## MnP-type NiSi [Pnma], (001) surface, 8.4 Å film
DFT (LDA) results
work function: 4.55 eV
measured: NiSi (Pnma): work function = 4.7 eV

## Rh3Si2(0001) slab [P-3m1], 15.1 Å slab
DFT (PBEsol) results
work function: 4.75 eV

## WGeSi(110) slab [I4mm], 4.6 Å slab
rev-vdW-DF2 results
work function: 4.71 eV

## cementite-type Pd3P(010) slab, 7.4 Å slab
DFT (PBE) results
work function: 4.59 eV